First-principles data

DFT (r2SCAN) run on SrPdIn2 (Cmcm) finished: critical temperature for superconductivity with Coulomb parameter μ* = 0.10 = 0.23 K, critical temperature for superconductivity with Coulomb parameter μ* = 0.16 = 0.00 K
DFT (r2SCAN) run on cubic LiPdIn2 (Fm-3m) finished: critical temperature for superconductivity with Coulomb parameter μ* = 0.10 = 0.38 K, critical temperature for superconductivity with Coulomb parameter μ* = 0.16 = 0.00 K